Crystal	Space group	Theory	Result	measured
Au2GeNiO4	P2/m	r2SCAN+U	Neel temperature 19 K; mean field temperature 34 K; Curie Weiss temperature -2.3 K; magnon bandwidth 15 meV; fastest magnon speed 3.6 km/s; slowest magnon speed 0.65 km/s	-
K2MoO6Pa	I4/mmm	r²SCAN	Neel temperature 56 K; mean field temperature 129 K; Curie Weiss temperature -112 K	-
FeMg2Sc2	I4/mmm	r²SCAN	Neel temperature 786 K; mean field temperature 1200 K; Curie Weiss temperature 1140 K	-
Ac4LiO8Pt	Cmmm	r²SCAN	Neel temperature 20 K; mean field temperature 49 K; Curie Weiss temperature -51 K; magnon bandwidth 25 meV; fastest magnon speed 16 km/s	-
CrO6TiV2	R3	r²SCAN	Neel temperature 409 K; mean field temperature 644 K; Curie Weiss temperature -345 K; magnon bandwidth 146 meV; fastest magnon speed 27 km/s	-
Te8V9	P1	r²SCAN	Neel temperature 512 K; mean field temperature 1510 K; fastest magnon speed 50 km/s; slowest magnon speed 33 km/s	-
KNiAsO4	R-3	r2SCAN+U	Neel temperature 13 K; mean field temperature 29 K; Curie Weiss temperature -8.4 K; magnon bandwidth 9.6 meV; fastest magnon speed 3.8 km/s	Néel temperature = 19.5 K
AgAsO6Pd	P-31c	r²SCAN	Neel temperature 327 K; mean field temperature 391 K; Curie Weiss temperature -191 K; magnon bandwidth 132 meV; fastest magnon speed 61 km/s; slowest magnon speed 50 km/s	-
CrCs3H6	Fm-3m	r²SCAN	Neel temperature 4.3 K; mean field temperature 5.8 K; Curie Weiss temperature -7.3 K; magnon bandwidth 1.1 meV	-
InCrWO6	P-31c	r2SCAN+U	Neel temperature 9.5 K; mean field temperature 13 K; Curie Weiss temperature 8.3 K; magnon bandwidth 3.1 meV; fastest magnon speed 0.48 km/s; slowest magnon speed 0.28 km/s	-
Cl5FeTl3	I422	r2SCAN+U+rVV10	Neel temperature 3.4 K; mean field temperature 4.6 K; Curie Weiss temperature -3.6 K; magnon bandwidth 0.61 meV; fastest magnon speed 0.32 km/s	-
Cl8Fe3	C2/m	r2SCAN+U+rVV10	Neel temperature 79 K; mean field temperature 172 K; Curie Weiss temperature -49 K; magnon bandwidth 30 meV; fastest magnon speed 6.9 km/s; slowest magnon speed 2.2 km/s	-